First-principles data

Crystal  Space group  Method  Remark  Result
NiPt3MoSi7  Pmm2, #25  PET-OMat-S (machine-learned potential)  -  conventional cell volume (Z = 1) 190.0 Å³
Ti2PtSi2  P4/mbm  MS-B86bl  -  conventional cell volume 147.4 Å³; number of atoms in the cell 10
β-ZnP2  P21/c  r²SCAN+rVV10  -  conventional cell volume (Z = 8) 466.1 Å³; volume per atom 19.42 Å³
CuMgO2  P-6m2, #187  PET-OMat-S (machine-learned potential)  -  conventional cell volume (4 atoms) 44.72 Å³; volume per atom 11.18 Å³
AuMg2Ac  Cmcm, #63  r²SCAN  -  conventional cell volume (Z = 4) 420.6 Å³
Sn15TiSr16O48  I4/m, #87  HSE06  -  conventional cell volume (Z = 2) 2094 Å³
Cs2I  I4_1/amd, #141  GGA-PBE  -  conventional cell volume (Z = 4) 981.5 Å³; volume per atom 81.79 Å³
HfTa3Nb3C7  R3m  r²SCAN  -  conventional cell volume (hexagonal axes, 42 atoms) 477.0 Å³; volume per atom 11.36 Å³
MnInO3  P6_3/mmc, #194  PBE+U  not the ground state  conventional cell volume (10 atoms) 122.5 Å³; volume per atom 12.25 Å³
AgCa2Sr  P4mm, #99  r²SCAN+SOC  -  conventional cell volume (4 atoms) 145.5 Å³
VTi3Zr2N8  Cm, #8  PET-OMat-S (machine-learned potential)  -  conventional cell volume (28 atoms) 290.1 Å³
Bi2BaO6  P-31m, #162  r²SCAN  -  conventional cell volume (9 atoms) 157.6 Å³
Co4Au5In  P4/mmm  HSE06  doubtful: it relaxed to a cell whose proportions differ from the given one's by over 8%  conventional cell volume 164.9 Å³; number of atoms in the cell 10; volume per atom 16.49 Å³
In3Te2  R-3m, #166  r²SCAN+rVV10  -  conventional cell volume (hexagonal axes) 452.1 Å³; number of atoms in the cell 15
BeSiN2  Pmn2_1, #31  GGA-PBEsol  -  conventional cell volume (Z = 2) 67.71 Å³
YFe3  R-3m  rev-vdW-DF2  -  conventional cell volume (hexagonal axes, Z = 9) 526.7 Å³
LaN2  I4/mmm, #139  r²SCAN  -  conventional cell volume 86.76 Å³; number of atoms in the cell 6; volume per atom 14.46 Å³
post-perovskite MgGeO3  -  r²SCAN  -  conventional cell volume (20 atoms) 181.8 Å³; volume per atom 9.090 Å³
HfPbSe3Te  P3m1  r²SCAN+D3(BJ)  -  conventional cell volume (6 atoms) 167.9 Å³
orthorhombic perovskite ScNdO3  -  MACE-MPA-0 (machine-learned potential)  -  conventional cell volume (Z = 4) 264.7 Å³
MgRbAsBr3Cl3  P1, #1  PET-OMat-S (machine-learned potential)  -  conventional cell volume (Z = 1) 301.2 Å³
GeSc2Te4  I-4m2, #119  GGA-PBEsol  -  conventional cell volume (Z = 2) 389.7 Å³
RuIr2  Immm, #71  r²SCAN  -  conventional cell volume 84.24 Å³; number of formula units Z 2
berndtite (SnS2)  P-3m1, #164  LDA  -  conventional cell volume (Z = 1) 64.85 Å³; volume per atom 21.62 Å³
CuPtSc  Cmcm, #63  r²SCAN  -  conventional cell volume (12 atoms) 196.6 Å³
Bi2MgLa  P4/nmm, #129  r²SCAN+rVV10  -  conventional cell volume 238.2 Å³; number of atoms in the cell 8
AlAgZr  P-6m2, #187  PET-OMAD-S (machine-learned potential)  -  conventional cell volume (Z = 1) 54.41 Å³; volume per atom 18.14 Å³
Ti3Sn  Cmcm  GGA-PBE  -  conventional cell volume 289.6 Å³; number of atoms in the cell 16
Co2Si  P-62m, #189  GGA-PBEsol  -  conventional cell volume (9 atoms) 97.93 Å³; volume per atom 10.88 Å³
Al4PAs3  Cm, #8  GGA-PBEsol  -  conventional cell volume 356.4 Å³; number of formula units Z 2
CrHfB4  Pbam, #55  r²SCAN  -  conventional cell volume (Z = 4) 213.4 Å³
K2PtSb2  Cmcm  r²SCAN+rVV10  -  conventional cell volume 638.2 Å³; number of atoms in the cell 20